Calculated properties

r2SCAN+rVV10 predicts that amorphous 28.6Al₂O₃–57.1SnO₂–14.3In₂O₃ (mol%) (remark: a learned potential made the glass) has a harmonic cV at 100 K of 0.167 J g⁻¹ K⁻¹, a harmonic cV at 150 K of 0.262 J g⁻¹ K⁻¹, a harmonic cV at 200 K of 0.340 J g⁻¹ K⁻¹, a harmonic cV at 250 K of 0.401 J g⁻¹ K⁻¹, a harmonic cV at room temperature of 0.446 J g⁻¹ K⁻¹ and a harmonic cV at 400 K of 0.507 J g⁻¹ K⁻¹.
DFT (PBEsol) gives ScBa₂TaO₆ (No. 38) a mean atomic volume of 13.8 Å³/atom.
r2SCAN+rVV10 gives the Na(100)/BiInO₃(110) interface, lattice match 2 a minimum interfacial distance of 2.20 angstrom and a dipole-induced potential shift at the interface of -1.30 eV.
r2SCAN+rVV10 gives stannite Cu₂MnGeTe₄ an rms vibrational amplitude of copper in the c direction at 298 K of 0.141 angstrom, an rms displacement of Cu perpendicular to c at 298 K of 0.133 angstrom, an rms vibrational amplitude of manganese in the c direction at 298 K of 0.136 angstrom, an rms displacement of Mn perpendicular to c at 298 K of 0.125 angstrom, an rms vibrational amplitude of germanium in the c direction at 298 K of 0.104 angstrom and an rms displacement of Ge perpendicular to c at 298 K of 0.109 angstrom.
r2SCAN meta-GGA predicts that ordered CaIn₀.₅Ga₀.₅ (No. 225) has an absorption cross section per unit volume of a small sphere in water from 400 to 700 nm of 25 μm²/μm³ and an absorption cross section per unit volume of a small sphere in water from 700 to 1350 nm of 5.6 μm²/μm³.
r2SCAN+U gives BaFeBP2O9 (P-1) a rigidity modulus of 45.2 GPa, a modulus of elasticity of 117 GPa, a Poisson ratio of 0.29, a ρ of 3.97 g cm⁻³, a bulk modulus B of 91.8 GPa and a universal anisotropy of 0.71.
DFT (PBEsol) predicts that Fe2CoSi (C2/m) (remark: doubtful: it relaxed to a cell whose proportions differ from the given one's by over 8%) has a mean atomic volume of 10.7 Å³/atom.
r2SCAN meta-GGA predicts that the (112̄0) surface of Co₃Cu₄ (No. 160) (slab thickness = 6.2 Å) has an average nearest-neighbor distance of 2.401 angstrom, a slab thickness between the outermost nuclei of 4.932 angstrom and a minimum distance between any two atoms of 2.325 angstrom.